Calculated properties

Compound; Symmetry; System; Functional; Remark; Result
C₁₀H₃₂CuN₂O₁₄P₄; P-1, no. 2; -; r²SCAN+rVV10; -; E_form -0.81 eV atom⁻¹
Ga2TiO5; Cmcm; (001) surface, ending in Ga over O, from the bulk band edges; DFT-r2SCAN; -; surface ionisation energy 6.81 eV
SrCaO₂; R-3m, no. 166; -; DFT-HSE06; -; "high-frequency dielectric constant 3.37; RI 1.84; n_max − n_min 0.001; below-gap reflectance 0.087; electronic polarizability volume 6.51 Å³ per formula unit"
I-42d CdSnP2(110) on I-42d CuAlTe2(110); -; -; DFT-HSE06; not checked against measurements; "valence band offset ΔEv (positive if lower in CuAlTe₂) -0.38 eV; conduction band offset ΔEc (positive if lower in CuAlTe₂) -1.29 eV"